Computed values

Q: What does r2SCAN give for FeTeS [Pmn21]?
A: The gap slope with pressure is -1.9 meV/GPa, the calculated gap slope with log volume is 0.22 eV, the calculated least direct gap slope with log volume is -1.12 eV and the hydrostatic bulk modulus is 116 GPa.

Q: What does r2SCAN give for K2NaInF6 [Fm-3m]?
A: The gap slope with pressure is 77.6 meV/GPa, the calculated gap slope with log volume is -3.60 eV, the calculated least direct gap slope with log volume is -4.26 eV and the hydrostatic bulk modulus is 46.4 GPa.

Q: What does r2SCAN+U give for orthorhombic MgVO3 [Cmcm]?
A: The gap slope with pressure is 4.2 meV/GPa, the calculated gap slope with log volume is -0.50 eV, the calculated least direct gap slope with log volume is -0.41 eV, the log moment slope with log volume is 0.27 and the hydrostatic bulk modulus is 120 GPa.

Task: estimate the r2SCAN+rVV10 result for Ba2SmInSe5 [Cmc21] (remark: 4f levels left out).
Answer: gap slope with pressure -17.2 meV/GPa, calculated gap slope with log volume 0.67 eV, calculated least direct gap slope with log volume 0.67 eV and hydrostatic bulk modulus 39.2 GPa

Task: estimate the r2SCAN result for tetragonal Ba3In2O4S2 [I4/mmm].
Answer: gap slope with pressure -1.1 meV/GPa, calculated gap slope with log volume 0.08 eV, calculated least direct gap slope with log volume 0.08 eV and hydrostatic bulk modulus 70.4 GPa

Task: estimate the r2SCAN+rVV10 result for tetragonal Rb2CaYbBi2 [P-4m2].
Answer: gap slope with pressure 57.2 meV/GPa, calculated gap slope with log volume -1.08 eV, calculated least direct gap slope with log volume -1.14 eV and hydrostatic bulk modulus 18.8 GPa

Task: estimate the r2SCAN+rVV10 result for monoclinic C4H6DyFO6 [C2/m] (remark: 4f levels left out).
Answer: gap slope with pressure -97.0 meV/GPa, calculated gap slope with log volume 2.72 eV, calculated least direct gap slope with log volume 1.18 eV and hydrostatic bulk modulus 28.0 GPa

Q: What does r2SCAN+rVV10 give for NaC10NF14 [P-1]?
A: The gap slope with pressure is 45.9 meV/GPa, the calculated gap slope with log volume is -0.71 eV, the calculated least direct gap slope with log volume is -0.79 eV and the hydrostatic bulk modulus is 15.5 GPa.

Q: What does r2SCAN give for monoclinic Li4P2O8·4H2O [P21/c]?
A: The gap slope with pressure is 49.2 meV/GPa, the calculated gap slope with log volume is -2.01 eV, the calculated least direct gap slope with log volume is -2.21 eV and the hydrostatic bulk modulus is 40.9 GPa.

Q: What does r2SCAN+rVV10 give for trigonal W3MoTe4Se4 [P3m1]?
A: The gap slope with pressure is 45.8 meV/GPa, the calculated gap slope with log volume is -1.69 eV, the calculated least direct gap slope with log volume is -1.69 eV and the hydrostatic bulk modulus is 36.9 GPa.

Task: estimate the r2SCAN+rVV10 result for orthorhombic PdS2O5 [Cmcm].
Answer: gap slope with pressure -42.2 meV/GPa, calculated gap slope with log volume 0.83 eV, calculated least direct gap slope with log volume 0.83 eV and hydrostatic bulk modulus 19.7 GPa

Q: What does r2SCAN give for monoclinic Ga4SnO8 [C2/m]?
A: The gap slope with pressure is 49.9 meV/GPa, the calculated gap slope with log volume is -7.83 eV, the calculated least direct gap slope with log volume is -7.88 eV and the hydrostatic bulk modulus is 157 GPa.

Q: What does r2SCAN give for orthorhombic YZnInS3 [Cmcm]?
A: The gap slope with pressure is -83.9 meV/GPa, the calculated gap slope with log volume is 2.31 eV, the calculated least direct gap slope with log volume is 3.20 eV and the hydrostatic bulk modulus is 27.6 GPa.